Simulation summary

[r²SCAN] NiPd11Tl4H3 (space group Pmmm, No. 47): energy above competing phases = 37 meV/atom, states at Fermi level = 0.19 per eV per atom
[r²SCAN] SmCr2Si2 (space group I4/mmm, No. 139): energy above competing phases = -85 meV/atom, states at Fermi level = 0.42 per eV per atom
[r²SCAN] Fe16Al4Ge3O32 (space group P1, No. 1): energy above competing phases = 48 meV/atom
[r2SCAN+rVV10] TlBiSn6Te8 (space group Fm-3m, No. 225): energy above competing phases = 9 meV/atom
[r2SCAN+rVV10] CsAgHg2Si2Te6 (space group P-1, No. 2): energy above competing phases = 12 meV/atom
[r2SCANh] Ba2BiNbO6 (space group R-3) (remark: with spin-orbit coupling): energy above competing phases = 42 meV/atom
[r2SCAN+rVV10] AlCrGeSe5 (space group P-1): energy above competing phases = 9 meV/atom
[vdW-DF3-opt2] PdRe2O8 (space group C2221, No. 20) (remark: with spin-orbit coupling): energy above competing phases = 42 meV/atom
[r2SCAN+U] V2Si2O7 (space group P-1, No. 2): energy above competing phases = 45 meV/atom
[r²SCAN] Fe3Rh3Pd2 (space group R-3m): energy above competing phases = 113 meV/atom, cohesive energy = 4.90 eV/atom, states at Fermi level = 0.81 per eV per atom
[r²SCAN] Y16Bi15MnO48 (space group P1, No. 1) (remark: with spin-orbit coupling): energy above competing phases = 96 meV/atom
[r²SCAN] TaWC (space group P4/nmm, No. 129) (remark: with spin-orbit coupling): energy above competing phases = 54 meV/atom
[r2SCAN+rVV10] MnIn18Ga17As35Se (space group Pm): energy above competing phases = 30 meV/atom, cohesive energy = 3.34 eV/atom
[r²SCAN] YAlGeO5 (space group Pbam, No. 55): energy above competing phases = 16 meV/atom, cohesive energy = 6.22 eV/atom